Calculated properties

Task: estimate the r²SCAN+U, scaled to measurement result for clinopyroxene CaZnGe₂O₆.
Answer: energy of Mn²⁺'s emission from r2SCAN+U 1.84 eV

Task: estimate the r²SCAN+rVV10 result for Tl₂HgBr₂Cl₂ [C2/m].
Answer: volume 30.8 Å³/atom

Q: What does r²SCAN give for Ba₃Al₃Si₂ [Cmcm]?
A: The elastic constant (C44) is 31.1 GPa, the elastic constant (C55) is 39.8 GPa and the elastic constant (C66) is 26.4 GPa.

Task: estimate the r²SCAN and r²SCAN+rVV10 result for BaCaAg₂As₂ [P3̄m1].
Answer: electronic permittivity 13.7, ionic permittivity 21.5, refractive index 3.71, birefringence 0.760, reflectance below the gap 0.331 and electronic polarisability 28.3 Å³ per formula unit

Q: What does r²SCAN+rVV10 give for Nb₂Se (001) [C2/m] with a Sn (110) [I4₁/amd] overlayer, coincidence cell 3?
A: The work of separation is 0.920 J/m², the shortest distance across is 2.88 Å and the contact potential is 0.873 eV.

Task: estimate the r²SCAN result for LaCoRhAs2 [P4/nmm].
Answer: formation energy -0.93 eV/atom

Task: estimate the r²SCAN+rVV10 and r²SCAN result for MgZn₃Te₄ [I4̄2m].
Answer: largest shear thickness coupling k2 0.0 %, largest clamped film e31f 0.01 C/m² and largest harvesting figure 0 GPa

Q: What does r²SCAN give for Sc₃Pt₂Sn₃ [P6̄2m]?
A: The bulk modulus is 103 GPa.

Task: estimate the HSE06+D3 result for Li₉NS₃ [Pm3̄m].
Answer: formation energy -1.27 eV/atom

Task: estimate the r²SCAN result for Hf₃AsP₂ [P6₃/mmc].
Answer: calculated band gap 0.00 eV

Task: estimate the r²SCAN result for Ta₃Mo₃N₄ [P4mm].
Answer: mean interband ε2 from 800 to 2500 nm 26

Task: estimate the r²SCAN result for SrNi5Si2 [Immm].
Answer: resistivity times mean free path along worst axis 21.6 ×10⁻¹⁶ Ω m²

Task: estimate the r²SCAN result for Fe₃Co [P4/mmm].
Answer: permittivity at 633 nm (ε1) -0.72 and permittivity at 633 nm (ε2) 19

Q: What does r²SCAN+rVV10 give for PdSnS₄ [P2/m]?
A: The mean Bader charge (Pd) is 0.61 e, the mean Bader charge (Sn) is 1.68 e and the mean Bader charge (S) is -0.57 e.

Q: What does rev-vdW-DF2 give for a two-dimensional structure of TlBr [Cmcm] (thickness of 4 layers)?
A: The surface electron affinity is 3.18 eV.

Task: estimate the r²SCAN result for Co2GeS4 [Fd-3m].
Answer: colour CIELAB (L*) 67, colour CIELAB (a*) 4, colour CIELAB (b*) 8 and colour CIELAB (C*) 9

Q: What does r²SCAN+U give for K₃FeO₃ [C2/m]?
A: The calculated band gap is 2.69 eV.

Q: What does r²SCAN+rVV10 give for SnP₂Se₆ [R3] (T = 300 K)?
A: The median speed (heat carriers along the best direction) is 1.6 km/s and the median lifetime (heat carriers along the best direction) is 20 ps.

Q: What does r²SCAN+rVV10 give for Ba₂IrSbN [P4/mmm]?
A: The bulk modulus is 67 GPa.

Task: estimate the r²SCAN result for Y₃Mg₃PdGe₂ [P6̄2m].
Answer: field gradient Vzz (Pd) 6.40 ×10²¹ V/m², field gradient's asymmetry (Pd) 0.00, quadrupole coupling size (Pd) 102 MHz, highest NQR line (Pd) 30.6 MHz, field gradient Vzz (Ge) -4.76 ×10²¹ V/m² and field gradient's asymmetry (Ge) 0.00

Task: estimate the r²SCAN+U result for CuMn2O5 [C2/c].
Answer: magnetisation 0.75 T

Q: What does r²SCAN give for Gd₂GeO₅ [Pnma] (T = 600 K)?
A: The lattice thermal conductivity is 3.4 W/(m K), the isotopically pure lattice thermal conductivity is 3.4 W/(m K), the lattice thermal conductivity in 100 nm grains is 2.4 W/(m K), the lattice thermal diffusivity is 1.2 mm²/s, the isochoric heat capacity is 2.84 MJ/(m³ K) and the heat capacity weighted anharmonic linewidth percent of frequency is 5.6.

Q: What does PBEsol give for Sr₂AlVO₆ [Fm3̄m]?
A: The mean electron effective mass is 1.18 m_e.

Q: What does r²SCAN give for SrTb₂S₄ [Pnma]?
A: The highest polar longitudinal frequency is 351 cm-1.